Compound & Space group & System & Functional & Result & expt. \\
\hline
hexagonal TiWN$_{2}$ & P$\bar{6}$m2, hexagonal & - & GGA-PBEsol & crystallographic density D$_{x}$ 11.08 g/cm3; average nearest-neighbour interatomic distance 2.139 Å; a-axis lattice constant 2.842 Å; unit cell dimension c 5.565 Å; mean Ti-site bond distance (CN = 6) 2.177 Å & - \\
tetragonal HgBr (mercurous bromide) & I4/mmm, tetragonal & - & r2SCAN+D4 & crystallographic density D$_{x}$ 7.59 g/cm3; energy above the convex hull of competing phases -65 meV per atom & density = 7.51 g/cm³ \\
rhombohedral ordered PtSe$_{0.5}$S$_{1.5}$ & R$\bar{3}$m, rhombohedral & - & r2SCAN+rVV10 & static dielectric constant 12.9 & - \\
TaRuRhAl & P4mm & - & r²SCAN & density of states N(E) averaged over approximately E$_{F}$ ± 0.2 eV 0.553 states/eV per atom; mean carrier speed at the Fermi energy 4.567 10⁵ m/s & - \\
tetragonal NiAgCu$_{2}$ & I4/mmm, tetragonal & - & MACE-MPA-0 (machine-learned potential) & lowest zone-center optical phonon frequency (negative if imaginary) 123.6 cm-1 & - \\
orthorhombic CrO$_{3}$ (chromium trioxide) & Ama2, orthorhombic & +1.5% strain along the [001] axis, no transverse cell relaxation & PBE+D3(BJ) & static dielectric constant 6.5 & - \\
tetragonal SrAuSn$_{3}$ & I4mm, tetragonal & - & r²SCAN & width of the photon-energy range with indefinite permittivity 0.00 eV; C* value in CIELAB colour space 3; CIE 1976 lightness (L*) 80; a* (CIE 1976 L*a*b*) -1; yellowness (b*) -3; minimum plasma energy over polarizations 2.26 eV & - \\
monoclinic LiBe$_{2}$F$_{5}$ & P2$_{1}$, monoclinic & - & r2SCAN+rVV10 & lowest optic-mode frequency ω$_{opt}$,min 53 cm-1; highest zone-centre vibrational frequency including the LO shift 1089 cm-1; combined spectral width of the hyperbolic regions 606 cm-1; wavenumber of the lowest infrared-active vibration 88 cm-1 & - \\
hcp hafnium & - & - & r²SCAN & density of states N(E) averaged over approximately E$_{F}$ ± 0.2 eV 0.664 states/eV per atom; mean carrier speed at the Fermi energy 4.612 10⁵ m/s; direction-averaged Drude plasma frequency 4.289 eV; in-plane Drude plasma frequency 4.218 eV; Drude plasma energy ħω_p along the c axis 4.426 eV; directionally averaged resistivity–mean free path product 14.11 10⁻¹⁶ Ω m² & - \\
tetragonal AlBN$_{2}$ & P$\bar{4}$m2, tetragonal & - & GGA-PBEsol & crystallographic density D$_{x}$ 3.389 g/cm3; average nearest-neighbour interatomic distance 1.693 Å; mean nearest-neighbour (NN) distance of boron for a coordination number of 4 1.643 Å; mean nearest-neighbour (NN) distance of aluminum for a coordination number of 4 1.842 Å & - \\
orthorhombic Ti$_{4}$MnAl$_{8}$ & Cmmm, orthorhombic & - & r²SCAN & largest local moment 2.42 μB; magnetisation μ$_{0M}$ 0.11 T; modulus of the electron spin polarization P(E$_{F}$) 13 %; ferromagnetic stabilization energy relative to the lowest competing magnetic order 4.2 meV per magnetic atom & - \\
hexagonal LiTaO$_{2}$ & P6$_{3}$/mmc, hexagonal & - & r2SCANh & mean atomic volume 9.4 Å3/atom & - \\